{"compound": "Ba3YIn4", "space_group": "P4/mmm", "method": "DFT-r2SCAN", "magnetization M [Bohr magnetons per atom]": 0.00}
{"compound": "HfZr2Zn3", "space_group": "I4/mmm", "system": "I4/mmm order with 56% unlike pairs", "method": "DFT-PBEsol", "formation enthalpy [eV atom⁻¹]": -0.28}
{"compound": "Se2Br", "space_group": "C2/m", "method": "r2SCAN+SOC", "SOC-induced valence-band spin splitting [meV]": 0.00, "valence-band spin-splitting strength αv [eV Å]": 0.00, "conduction-band spin splitting [meV]": 0.00, "CB spin-splitting coefficient α [eV Å]": 0.00}
{"compound": "Zr5AgSn3", "space_group": "P63/mcm", "method": "DFT-r2SCAN", "shear modulus G [GPa]": 58.7, "Young's modulus E [GPa]": 151, "Poisson ratio (ν)": 0.28, "ρ [g cm⁻³]": 7.81, "K [GPa]": 115, "universal anisotropy factor AU": 0.21}
{"compound": "Bi2SbTe", "space_group": "R-3m", "method": "r2SCAN+rVV10", "second-order elastic constant C11 [GPa]": 73.7, "second-order elastic constant C12 [GPa]": 39.4, "second-order elastic constant C13 [GPa]": 55.9, "second-order elastic constant C33 [GPa]": 62.5, "second-order elastic constant C44 [GPa]": 32.3, "second-order elastic constant C14 [GPa]": 22.3}
{"compound": "CoSc3O7", "space_group": "Amm2", "method": "DFT-r2SCAN", "highest magnetic moment on any atom [μ_B]": 1.31, "magnetic polarization J [T]": 0.20, "lowest energy among non-FM spin configurations, referenced to FM [meV per magnetic atom]": 5}
{"compound": "TlIn2GaCl4", "space_group": "P2/m", "method": "r2SCAN+SOC", "band gap Eg including spin-orbit coupling (r2SCAN) [eV]": 1.51}
{"compound": "crystalline AgCu/a-HfO2 interface", "method": "r2SCAN with HSE06 band edges", "remark": "a learned potential made the glass; doubtful", "hole barrier height [eV]": 3.719}
{"compound": "MnF4", "space_group": "P21/c", "method": "r2SCAN+U+rVV10", "average QTAIM atomic volume of Mn [Å^3]": 6.4, "average QTAIM atomic volume of F [Å^3]": 13.0}
{"compound": "ordered Cs0.5Rb0.5Au2P", "space_group": "I-4m2", "method": "r2SCAN+rVV10", "ab-plane hole mass [m₀]": 0.48, "hole effective mass along the c axis [m₀]": 2.3}
{"compound": "BaAu2SbAs", "space_group": "P21/m", "system": "(100) surface, ending in Au over BaAuAs", "method": "r2SCAN+rVV10", "tensile surface stress τ averaged over in-plane directions [N/m]": 1.2}
{"compound": "ordered Mg0.5Zn2.5Ga", "space_group": "Immm", "method": "DFT-r2SCAN", "imaginary part of the interband dielectric function at 3 eV": 17, "imaginary part of the interband dielectric function at 5 eV": 2.8}
{"compound": "Rb3AgHg2Cl9", "space_group": "P-3m1", "method": "r2SCAN+rVV10", "magnetization M [Bohr magnetons per atom]": 0.00}
{"compound": "NbP2", "space_group": "C2/m", "method": "PBEsol+DMFT", "largest persistent d-electron local moment in the paramagnet [μ_B]": 0.053, "maximum equal-time d-shell moment [μ_B]": 1.696, "ratio of the quasiparticle effective mass to the band mass": 1.045}
{"compound": "rock-salt ScN", "space_group": "Fm-3m", "system": "S atom occupying a N lattice site (S_{N})", "method": "DFT-HSE06", "remark": "further charges may be stable", "ε(+1/0) − Ev [eV]": 0.92, "Ec − ε(+1/0) [eV]": 0.00}
{"compound": "In2O3", "space_group": "Pbcn", "system": "-1.5% biaxial strain in the (010) plane", "method": "DFT-r2SCAN", "ΔE vs. the undeformed cell [meV atom⁻¹]": 5.387, "half-trace of the in-plane stress tensor (compression negative) [GPa]": -4.750}
{"compound": "cubic RbF(100)/tetragonal AlInP2(100) [zincblende (110)] junction, lattice match 2", "method": "r2SCAN+rVV10", "work of separation [J/m2]": 0.400, "minimum distance across the interface d_min [Å]": 2.19, "interface dipole [eV]": -2.76}
{"compound": "TiAuZn2", "space_group": "F-43m", "method": "DFT (LDA)", "mean atomic volume [Å³/atom]": 14.6}
{"compound": "SnBi2As3", "space_group": "I4/mmm", "method": "r2SCAN+rVV10", "reflectivity at 450 nm [%]": 89, "reflectivity at 550 nm [%]": 88, "reflectivity at 633 nm [%]": 88, "reflectivity at 650 nm [%]": 88}
{"compound": "Cr2Ga", "space_group": "I4/mmm", "method": "DFT-r2SCAN", "mean atomic volume [Å³/atom]": 13.6}
{"compound": "ordered CaGa1.5Al0.5", "space_group": "Fmmm", "method": "DFT-r2SCAN", "reflectivity at 450 nm [%]": 38, "reflectivity at 550 nm [%]": 49, "reflectivity at 633 nm [%]": 57, "reflectivity at 650 nm [%]": 56}
{"compound": "AgHgAsS3", "space_group": "Cc", "method": "DFT-r2SCAN", "F_vib(50 K) [meV atom⁻¹]": 29, "F_vib(100 K) [meV atom⁻¹]": 22, "F_vib(298 K) [meV atom⁻¹]": -39, "F_vib(600 K) [meV atom⁻¹]": -192, "F_vib(1000 K) [meV atom⁻¹]": -454}
{"compound": "KBaAu2H6", "space_group": "C2/c", "method": "DFT-r2SCAN", "nearest-neighbour H–H distance [Å]": 0.80, "minimum gold–hydrogen bond distance d_min [Å]": 1.65, "minimum potassium–hydrogen bond distance d_min [Å]": 2.63, "minimum barium–hydrogen bond distance d_min [Å]": 2.75}
{"compound": "HfCo4Ge6", "space_group": "I-42m", "method": "DFT-PBEsol", "density of states N(E) averaged over approximately EF ± 0.4 eV [states/eV per atom]": 0.525}
{"compound": "Ba3FeUS6", "space_group": "R-3c", "method": "r2SCAN+rVV10", "ρ [g cm⁻³]": 5.32}
{"compound": "AlB2-type VB2", "space_group": "P6/mmm", "method": "SG4", "lowest ω_opt(Γ) (< 0 if imaginary) [cm⁻¹]": 486.1}
{"compound": "MoAg", "space_group": "Pm-3m", "method": "PBEsol+DMFT", "largest persistent d-electron local moment in the paramagnet [μ_B]": 0.520, "maximum equal-time d-shell moment [μ_B]": 1.979, "ratio of the quasiparticle effective mass to the band mass": 1.334}
{"compound": "V2PdPt", "space_group": "Cmmm", "method": "DFT-r2SCAN", "imaginary part of the interband dielectric function at 3 eV": 20, "imaginary part of the interband dielectric function at 5 eV": 8.2}
{"compound": "FeNi12Ga3", "space_group": "P4/mmm", "method": "DFT-r2SCAN", "mean atoms-in-molecules (AIM) charge on Fe [e]": 0.54, "mean atoms-in-molecules (AIM) charge on Ni [e]": -0.16, "mean atoms-in-molecules (AIM) charge on Ga [e]": 0.45}
{"compound": "SrCa2Ga3", "space_group": "Cmmm", "method": "DFT-r2SCAN", "Drude plasma energy ħΩ_p [eV]": 5.69, "vF,rms [×10⁵ m/s]": 8.32, "ρ·λ [×10⁻¹⁶ Ω m²]": 13.0, "lowest Drude plasma frequency [eV]": 5.48, "largest principal plasma frequency [eV]": 5.89, "ρλ along the most favorable axis [×10⁻¹⁶ Ω m²]": 12.5}
{"compound": "SrInF5", "space_group": "C2/c", "system": "(110) surface, ending in F over F and F, from the bulk band edges", "method": "DFT-HSE06", "CBM depth below vacuum [eV]": 5.27}
{"compound": "cubic AlP(110)/tetragonal Si3Ge(112) [diamond structure (110)] junction, lattice match 2", "method": "r2SCAN+rVV10 with HSE06 band edges", "remark": "this method missed its lab check", "valence band discontinuity ΔEv (positive if higher in AlP) [eV]": -1.34, "conduction band discontinuity ΔEc (positive if higher in AlP) [eV]": 0.10}